{"formula": "CoMn2O6", "sg": "P-31m", "xc": "r2SCAN+U+rVV10", "Co magnetic moment [Bohr magnetons]": 1.17, "Mn magnetic moment [Bohr magnetons]": 2.68, "O magnetic moment [Bohr magnetons]": -0.07}